First-principles data

Tl3PbU3Se8 in R-3m by r2SCAN+rVV10 => shortest U–Se bond length 2.85 angstrom, shortest Pb–Se bond length 3.05 angstrom, shortest Tl–Se bond length 3.28 angstrom
TaAgAu2 in P4/mmm by r2SCAN => shortest Ta–Au bond length 2.86 angstrom, first-neighbor distance r(Ag–Ag) 2.93 angstrom
monoclinic GaKH3BP2O10 in C2/c by r2SCAN => shortest H–O bond length 0.97 angstrom, shortest B–O bond length 1.46 angstrom, shortest P–O bond length 1.52 angstrom, shortest Ga–O bond length 1.94 angstrom, shortest K–O bond length 2.65 angstrom
PuBr2Cl3 in Cm by r2SCAN+rVV10 => shortest Pu–Cl bond length 2.46 angstrom, shortest Pu–Br bond length 2.62 angstrom
monoclinic AlRbP2Se7 in C2 by r2SCAN+rVV10 => shortest P–Se bond length 2.18 angstrom, shortest Al–Se bond length 2.54 angstrom, shortest Rb–Se bond length 3.51 angstrom
cubic CrTlFr2F6 in Fm-3m by r2SCAN+U => shortest Cr–F bond length 1.93 angstrom, shortest Tl–F bond length 2.70 angstrom, shortest Fr–F bond length 3.30 angstrom
hexagonal Co3Ti2Si in P6_3/mmc by r2SCAN => shortest Co–Si bond length 2.31 angstrom, shortest Ti–Co bond length 2.64 angstrom
triclinic C11H14N2OS in P-1 by r2SCAN+rVV10 => shortest H–N bond length 1.03 angstrom, shortest C–H bond length 1.08 angstrom, shortest C–O bond length 1.23 angstrom, shortest C–N bond length 1.33 angstrom, first-neighbor distance r(C–C) 1.39 angstrom, shortest C–S bond length 1.68 angstrom
hexagonal Re5Pr12C15 in P-62m by r2SCAN => first-neighbor distance r(C–C) 1.35 angstrom, shortest Re–C bond length 1.89 angstrom, shortest Pr–C bond length 2.53 angstrom
orthorhombic AuZr2C in Cmcm by r2SCAN => shortest Zr–C bond length 2.29 angstrom, first-neighbor distance r(Au–Au) 2.81 angstrom
monoclinic MoCoSr2O6 in P2_1/c by r2SCAN+U => shortest Mo–O bond length 1.92 angstrom, shortest Co–O bond length 2.08 angstrom, shortest Sr–O bond length 2.54 angstrom
rhombohedral CuPt2Ba in R3m by r2SCAN => first-neighbor distance r(Pt–Pt) 2.60 angstrom, shortest Pt–Cu bond length 2.61 angstrom, shortest Ba–Cu bond length 2.94 angstrom
C15H8FNO2 in P-1 by r2SCAN+rVV10 => shortest H–N bond length 1.04 angstrom, shortest C–H bond length 1.08 angstrom, shortest C–O bond length 1.24 angstrom, shortest C–F bond length 1.35 angstrom, first-neighbor distance r(C–C) 1.37 angstrom, shortest C–N bond length 1.37 angstrom
TaNb2Ir in P42/mmc by r2SCAN => first-neighbor distance r(Nb–Nb) 2.56 angstrom, first-neighbor distance r(Ta–Ta) 2.59 angstrom, shortest Nb–Ir bond length 2.87 angstrom
CaLaRh2 in P4/mmm by r2SCAN => shortest Ca–Rh bond length 3.02 angstrom, shortest La–Rh bond length 3.02 angstrom
trigonal Er2GeCl2 in P-3m1 by r2SCAN+rVV10 => shortest Er–Cl bond length 2.78 angstrom, shortest Er–Ge bond length 2.80 angstrom
monoclinic Tc2CaBa2N6 in C2/m by r2SCAN => shortest Tc–N bond length 1.75 angstrom, shortest Ca–N bond length 2.42 angstrom, shortest Ba–N bond length 2.87 angstrom
rhombohedral Cu6PtPdBa2 in R-3m by r2SCAN => first-neighbor distance r(Cu–Cu) 2.43 angstrom, shortest Pt–Cu bond length 2.45 angstrom, shortest Pd–Cu bond length 2.52 angstrom, shortest Ba–Cu bond length 3.17 angstrom
hexagonal CuLuO2 in P6_3/mmc by r2SCAN => shortest Cu–O bond length 1.81 angstrom, shortest Lu–O bond length 2.23 angstrom
rhombohedral Tl4NaK3Br8 in R-3m by r2SCAN+rVV10 => shortest Na–Br bond length 3.10 angstrom, shortest K–Br bond length 3.22 angstrom, shortest Tl–Br bond length 3.29 angstrom
hexagonal Ga3RhCa2 in P6_3/mmc by r2SCAN => first-neighbor distance r(Ga–Ga) 2.66 angstrom, shortest Rh–Ga bond length 2.67 angstrom, shortest Ca–Ga bond length 3.11 angstrom
alpha-O2AuF6 by r2SCAN+rVV10 => first-neighbor distance r(O–O) 1.14 angstrom, shortest Au–F bond length 1.90 angstrom
orthorhombic Zn10ScCa in Pmmm by r2SCAN => first-neighbor distance r(Zn–Zn) 2.53 angstrom, shortest Sc–Zn bond length 2.95 angstrom, shortest Ca–Zn bond length 3.05 angstrom
monoclinic Sn2PdIrLa in P2_1/m by r2SCAN => shortest Ir–Sn bond length 2.58 angstrom, shortest Pd–Sn bond length 2.66 angstrom, shortest La–Pd bond length 3.26 angstrom